Calculated properties

PET-OMAD-S (machine-learned potential) run on C1 Si5 in No. 156 finished: volume of the unit cell = 99.04 Å³, number of atoms in the cell = 6, volume per atom = 16.51 Å³
DFT-PBEsol run on Hg1 S2 Zn1 in No. 186 finished: volume of the unit cell = 177.6 Å³, number of formula units Z = 2
DFT-r2SCAN run on Fe2 Ga1 Pa1 in No. 225 finished: volume of the unit cell = 257.1 Å³, number of formula units Z = 4
DFT-r2SCAN run on N1 O1 W1 in No. 14 finished: volume of the unit cell (12 atoms) = 134.2 Å³
DFT-HSE06 run on Ca6 O1 Sc2 in No. 225 finished: volume of the unit cell = 1130 Å³, number of formula units Z = 4
PET-OMAD-S (machine-learned potential) run on Al2BN3 in P63mc finished: volume of the unit cell = 107.9 Å³, number of formula units Z = 2
DFT-r2SCAN run on Ge1 Mn4 Sb3 in No. 194 finished: volume of the unit cell = 327.4 Å³, number of formula units Z = 2, volume per atom = 20.46 Å³
vdW-DF-cx run on Ge1 Nb1 Si3 W1 in No. 123 finished: volume of the unit cell = 172.5 Å³, number of formula units Z = 2